DFT results

A15 niobium-germanium was studied in r2SCAN, where its theoretical density equals 8.56 g/cm3, its cohesive energy equals 6.13 eV/atom and its total density of states (TDOS) at EF equals 1.34 per eV per atom. Experiment gives it a density of 8.47 g/cm³ (β-W type, X-ray density).
Within r2SCAN+rVV10, Fe2Ga3S7 (space group P1) is found to have a theoretical density of 3.62 g/cm3 and a cohesive energy of 4.05 eV/atom.
Within r2SCAN, Cu2MgCa6 (space group Immm) is found to have a theoretical density of 2.32 g/cm3, an energy relative to the most stable decomposition products of 26 meV per atom, a cohesive energy of 2.50 eV/atom and a total density of states (TDOS) at EF of 0.91 per eV per atom.
Within r2SCAN, SrBeNCl (space group Cmce) is found to have a theoretical density of 3.72 g/cm3, an energy relative to the most stable decomposition products of -4 meV per atom and a cohesive energy of 4.76 eV/atom.
silver tetrachloroaurate (space group P21/c) was studied in rev-vdW-DF2, where its theoretical density equals 5.15 g/cm3 and its energy relative to the most stable decomposition products equals 29 meV per atom.
Al4CrO10H5 (space group Cmc21) was studied in r2SCAN+rVV10, where its theoretical density equals 3.33 g/cm3, its energy relative to the most stable decomposition products equals 20 meV per atom and its cohesive energy equals 5.36 eV/atom.
Within r2SCAN, La2Sc4Al5 (space group I4/mmm) is found to have a theoretical density of 3.96 g/cm3, an energy relative to the most stable decomposition products of 46 meV per atom, a cohesive energy of 4.21 eV/atom and a total density of states (TDOS) at EF of 0.55 per eV per atom.
ZrIn2Cl6 (space group Fm-3m) was studied in r2SCAN+rVV10, where its theoretical density equals 3.63 g/cm3, its energy relative to the most stable decomposition products equals -43 meV per atom and its cohesive energy equals 3.82 eV/atom.
Ca3AsN (space group P63/mmc) was studied in r2SCAN+rVV10, where its theoretical density equals 3.20 g/cm3, its energy relative to the most stable decomposition products equals 113 meV per atom and its cohesive energy equals 4.12 eV/atom.
MgCa4Li5As5 (space group R3m) was studied in r2SCAN+rVV10, where its theoretical density equals 3.25 g/cm3, its energy relative to the most stable decomposition products equals 20 meV per atom and its cohesive energy equals 3.42 eV/atom.
Within r2SCAN, Cr2O3 (space group R-3c) is found to have a theoretical density of 5.24 g/cm3, an energy relative to the most stable decomposition products of -154 meV per atom and a cohesive energy of 5.53 eV/atom. Experiment gives it a density of 5.21 g/cm³ (specific gravity) and a cohesive energy of 5.57 eV per atom (rhombohedral, atomization enthalpy at 298 K, thermochemical cycle).
CdPd2Y (space group Fm-3m) was studied in r2SCAN, where its theoretical density equals 9.01 g/cm3, its energy relative to the most stable decomposition products equals 3 meV per atom, its cohesive energy equals 4.10 eV/atom and its total density of states (TDOS) at EF equals 0.47 per eV per atom.
TaHf2B6 (space group P63/mmc) was studied in r2SCAN, where its theoretical density equals 11.60 g/cm3, its cohesive energy equals 7.38 eV/atom and its total density of states (TDOS) at EF equals 0.15 per eV per atom.
Ga3Ni2Sb2 (space group R-3m) was studied in PBE, where its theoretical density equals 6.59 g/cm3, its energy relative to the most stable decomposition products equals 84 meV per atom, its cohesive energy equals 3.46 eV/atom and its total density of states (TDOS) at EF equals 0.40 per eV per atom.
Within r2SCAN+rVV10, FrCl3 (space group R-3m) is found to have a theoretical density of 4.27 g/cm3 and an energy relative to the most stable decomposition products of -24 meV per atom.
Ti2CrLiO6 (space group R3) was studied in r2SCAN, where its theoretical density equals 4.21 g/cm3 and its energy relative to the most stable decomposition products equals 12 meV per atom.
PdNa2C2 (space group P-3m1) was studied in r2SCAN+rVV10, where its theoretical density equals 3.33 g/cm3, its energy relative to the most stable decomposition products equals 43 meV per atom and its cohesive energy equals 4.42 eV/atom.
Nb6LaSe8 (space group R-3) was studied in PBE, where its theoretical density equals 6.66 g/cm3, its energy relative to the most stable decomposition products equals 110 meV per atom, its cohesive energy equals 5.38 eV/atom and its total density of states (TDOS) at EF equals 0.74 per eV per atom.
Within r2SCAN, Au2K3O4 (space group Cmcm) is found to have a theoretical density of 5.60 g/cm3, an energy relative to the most stable decomposition products of 53 meV per atom and a cohesive energy of 3.27 eV/atom.
Within PBE, BaAg2GeSe4 (space group I222) is found to have a theoretical density of 5.51 g/cm3, an energy relative to the most stable decomposition products of -30 meV per atom and a cohesive energy of 3.37 eV/atom. As measured, it has a density of 5.821 g/cm³ (orthorhombic, calculated from X-ray cell).
Within r2SCAN+rVV10, Sc3Au3Hg2S8 (space group R-3m) is found to have a theoretical density of 6.15 g/cm3, an energy relative to the most stable decomposition products of 110 meV per atom and a cohesive energy of 4.15 eV/atom.
Within r2SCAN, Rb6SeI (space group Amm2) is found to have a theoretical density of 2.48 g/cm3, an energy relative to the most stable decomposition products of 100 meV per atom, a cohesive energy of 1.84 eV/atom and a total density of states (TDOS) at EF of 0.45 per eV per atom.
Within r2SCAN, AgLiSb (space group F-43m) is found to have a theoretical density of 5.85 g/cm3, a cohesive energy of 2.57 eV/atom and a total density of states (TDOS) at EF of 0.465 per eV per atom.
Fe6Co3Ge3O16 (space group Cm) was studied in r2SCAN+U, where its theoretical density equals 5.48 g/cm3 and its energy relative to the most stable decomposition products equals 38 meV per atom.